First-principles data

BaHfO8Sb2 in C2/m, monoclinic
functional: r2SCAN+D3(BJ)-ATM
unit cell volume (Z = 2): 402.0 Å³

Li2RhGa in F-43m
functional: r2SCAN meta-GGA
cell volume V: 210.4 Å³
number of atoms in the cell: 16

NiPSe in Pbcn, orthorhombic
functional: r2SCAN meta-GGA
unit cell volume (24 atoms): 426.2 Å³

ordered CdW0.5Mo0.5O4 in P2, monoclinic
functional: DFT (PBE)
cell volume V: 156.3 Å³
number of atoms in the cell: 12
volume per atom: 13.03 Å³